Computed values

[GGA-PBEsol] Mg3CuS2Te2 [C2, #5]: mean separation ⟨d⟩ between copper and its 2 closest neighbors = 2.270 angstrom, mean separation ⟨d⟩ between magnesium and its 2 closest neighbors = 2.435 angstrom